Calculated properties

Task: estimate the PBEsol result for Fe₂Sc₄SiGe₃ (Cm).
Answer: magnetic moment per formula unit 0.36 μB

Q: What does r2SCAN give for Sc₃Ni₇Si₄ (C2/m)?
A: The magnetic moment per formula unit is 0.00 μB.

Q: What does r2SCAN give for Co₈Ag (I4/mmm) (remark: another spin order may be lower)?
A: The magnetic moment per formula unit is 14.25 μB.

Q: What does PBEsol give for Cs2TlNiF6 (Fm-3m) (remark: another spin order may be lower)?
A: The magnetic moment per formula unit is 1.06 μB.